DFT results

According to r2SCAN with HSE06 band edges, interstitial nitrogen (N<sub>i</sub>) in chalcopyrite GaAlN<sub>2</sub> (in the growth that favours it most) (remark: further charges may be stable) has a charge-state +3 formation energy (E<sub>F</sub> at the VB maximum) of 3.01 eV, a charge-state +2 formation energy (E<sub>F</sub> at the VB maximum) of 3.02 eV, a charge-state +1 formation energy (E<sub>F</sub> at the VB maximum) of 3.66 eV, a charge-state 0 formation energy (E<sub>F</sub> at the VB maximum) of 5.81 eV and a charge-state -1 formation energy (E<sub>F</sub> at the VB maximum) of 9.02 eV.

According to r2SCAN+rVV10 with HSE06 band edges, tin at the arsenic position (Sn<sub>As</sub>) in monoclinic Rb<sub>2</sub>AgAs<sub>3</sub>Se<sub>6</sub> (P2<sub>1</sub>/c) (site 4e at 0.34 0.54 0.37, in the growth that favours it most) has a charge-state +1 formation energy (E<sub>F</sub> at the VB maximum) of 0.54 eV, a charge-state 0 formation energy (E<sub>F</sub> at the VB maximum) of 0.83 eV and a charge-state -1 formation energy (E<sub>F</sub> at the VB maximum) of 1.58 eV.

According to r2SCAN with HSE06 band edges, Yb on Na's site in Na4GeO4 (P-1) (site 2i at 0.26 0.24 0.01, in the growth that favours it most) (remark: further charges may be stable) has a charge-state +2 formation energy (E<sub>F</sub> at the VB maximum) of -4.01 eV and a charge-state +1 formation energy (E<sub>F</sub> at the VB maximum) of -1.94 eV.

At the r2SCAN with HSE06 band edges level, interstitial zinc (Zn<sub>i</sub>) in trigonal SrZn<sub>2</sub>As<sub>2</sub> (P-3m1) (in the growth that favours it most) shows a charge-state +2 formation energy (E<sub>F</sub> at the VB maximum) of 1.23 eV, a charge-state +1 formation energy (E<sub>F</sub> at the VB maximum) of 1.62 eV, a charge-state 0 formation energy (E<sub>F</sub> at the VB maximum) of 2.36 eV and a charge-state -1 formation energy (E<sub>F</sub> at the VB maximum) of 4.22 eV.